Simulation summary

- Y₂ZnAl (P4/mmm): GGA-PBEsol unit cell volume 89.13 Å³, number of formula units Z 1, volume per atom 22.28 Å³